With DFT-HSE06, we obtain for tetragonal LiSbTe2 in P4mm a unit cell volume of 116.0 Å³, a number of formula units Z of 1 and a volume per atom of 29.01 Å³. With DFT-r2SCAN, we obtain for ZnUO4 in Pbcn a unit cell volume of 299.8 Å³, a number of atoms in the cell of 24 and a volume per atom of 12.49 Å³. With SevenNet-0 (machine-learned potential), we obtain for Li6CdTl5 in P3m1 a unit cell volume of 256.8 Å³ and a number of atoms in the cell of 12. Calculations on tetragonal LaPaO4 in P4/mmm with DFT-HSE06 yield a cell volume V of 82.92 Å³ and a number of formula units Z of 1. Calculations on KNO2 in C2 with DFT-HSE06 yield a unit cell volume of 151.0 Å³, a number of atoms in the cell of 8 and a volume per atom of 18.87 Å³. Calculations on Na3AlCSe in Ima2 with SevenNet-0+D3(BJ) (machine-learned potential) yield a unit cell volume (Z = 4) of 439.1 Å³. Calculations on trigonal WMoS2Se2 in P3m1 with GFN1-xTB (tight binding) yield a cell volume V of 109.9 Å³, a number of formula units Z of 1 and a volume per atom of 18.31 Å³. With DFT-r2SCAN, we obtain for orthorhombic NaCaSb in Pnma a unit cell volume of 378.4 Å³ and a number of formula units Z of 4. With DFT-HSE06, we obtain for monoclinic In2GaAlAs4 in Pm a volume of the conventional unit cell (8 atoms) of 205.1 Å³. With DFT-r2SCAN, we obtain for tetragonal magnesium chloride in I-42d a volume of the conventional unit cell (Z = 4) of 346.3 Å³ and a volume per atom of 28.86 Å³. With DFT (LDA), we obtain for orthorhombic GaAl2N3 in Imm2 a unit cell volume of 126.7 Å³, a number of atoms in the cell of 12 and a volume per atom of 10.55 Å³. Calculations on orthorhombic CuNi3O4 in Fmmm with rev-vdW-DF2 yield a unit cell volume (32 atoms) of 293.1 Å³.